Simulation summary

| crystal | theory | valence band step from In₀.₅₆₂₅Al₀.₄₃₇₅As₀.₅₆₂₅P₀.₄₃₇₅ to ZnSe₀.₅₆₂₅Te₀.₄₃₇₅ [eV] | theoretical bandgap of ZnSe₀.₅₆₂₅Te₀.₄₃₇₅ [eV] | theoretical bandgap of In₀.₅₆₂₅Al₀.₄₃₇₅As₀.₅₆₂₅P₀.₄₃₇₅ [eV] |
|---|---|---|---|---|
| ZnSeTe (Te content 43.75%)/In₀.₅₆₂₅Al₀.₄₃₇₅As₀.₅₆₂₅P₀.₄₃₇₅ interface, pseudomorphic on In₀.₃₇₅Ga₀.₆₂₅As(110) | HSE06 + SOC | -0.029 | 1.928 | 1.734 |